When Pt6B [Fddd] is calculated with DFT (r2SCAN), the computed energy gap is 0.00 eV.
When tetragonal PbTiO3 [P4mm] is calculated with DD-r²SCANH with spin-orbit coupling, the computed energy gap is 3.40 eV.
We ran hybrid DFT (HSE06) on AgZnScSe3 [Cm] (on the lattice of AgZnGaSe3) and found that its computed energy gap is 2.30 eV.
When CuSbAs2 [No. 122] is calculated with hybrid DFT (HSE06), the computed energy gap is 0.00 eV.
When Y2FeIr4B4 [No. 69] is calculated with DFT (r2SCAN), the computed energy gap is 0.00 eV.
We ran DFT (r2SCAN) on CaPd2Ga5 [Immm] and found that its computed energy gap is 0.00 eV.
When Sn4GePI [No. 82] is calculated with r²SCANh, the computed energy gap is 0.22 eV.
When LaGeBO5 [P31] is calculated with hybrid DFT (HSE06), the computed energy gap is 6.09 eV.